DFT results

Li$_3$Co$_4$Ni$_3$Ga$_8$ (Cmmm), double counting: fixed, bands: r2scan, kelvin: 600
functional: r2SCAN+DMFT at 600 K with a fixed double counting, paramagnetic
paramagnetic DMFT band gap: 0.0 eV
largest long-time local moment (z component, paramagnetic DMFT): 0.60 μB
largest unscreened (instantaneous) local moment along one axis within DMFT: 1.50 μB

Sr$_2$ScInS$_5$ (Cmc2$_1$)
functional: r2SCAN
ΔE$_{hull}$: 22 meV per atom
cohesive energy per atom: 4.68 eV per atom
crystallographic density D$_x$: 3.85 g cm⁻³

CsKSb (Pnma)
functional: r2SCAN+rVV10
incompressibility: 14 GPa

KIn$_4$I$_5$ (I4/m)
functional: r2SCAN+rVV10
hole effective mass m$_h$* in the (001) plane: 0.74 m_e
hole effective mass along c: 0.27 m_e

KAsSe$_2$ (Cc)
functional: r2SCAN and r2SCAN+rVV10
optical dielectric constant: 5.14
phonon contribution to the static permittivity: 2.76
refractive index: 2.27
birefringence: 0.399
optical reflectivity at photon energies below E$_g$: 0.150
electronic polarizability α$_e$: 16.7 Å³ per formula unit

FrSc(SeO$_4$)$_2$ (P-3)
functional: r2SCAN
m*$_{DOS}$ (electrons): 5.9 m_e
effective density of states in the conduction band at 300 K: 3.6e+20 per cm³
ΔE to next CB: 0.62 eV
hole mass: 8.3 m_e
DOS effective mass m*$_{DOS}$ (holes): 12 m_e
valence band effective density of states N$_v$ at 300 K: 1.1e+21 per cm³

SrNb$_4$O$_{11}$ (P6$_3$22)
functional: r2SCAN + spin-orbit coupling
valence-band spin-splitting energy: 0.00 meV
spin-splitting energy ΔE (CB): 57 meV

a-Si$_{0.6}$Sr$_{0.4}$O$_{0.97}$N$_{0.42}$/InGaSb$_2$ interface
functional: dielectric-dependent PBE0
remark: a learned potential made the glass; this method failed its lab check
calculated insulator band gap: 5.826 eV

RhGeRuO$_6$ (P4$_2$nm)
functional: r2SCAN
volume dependence of the magnetic moment, ∂ln m/∂ln V: 1.35
bulk modulus: 260 GPa

AlMo2(BO3)3 (C2/c), u: 4.3, double counting: following, bands: r2scan, kelvin: 600
functional: r2SCAN+DMFT at 600 K with U = 4.3 eV, paramagnetic
paramagnetic DMFT band gap: 2.5 eV
largest long-time local moment (z component, paramagnetic DMFT): 2.85 μB
largest unscreened (instantaneous) local moment along one axis within DMFT: 2.99 μB

HfZrTiS6 (Cm)
functional: mBEEF
remark: doubtful
electron effective mass m*: 0.84 m_e

2D heterostructure HfNBr/GaS
functional: r2SCAN+rVV10 with HSE06 band edges
remark: this method failed a lab check: barrier for holes
VBO (GaS relative to HfNBr): 0.175 eV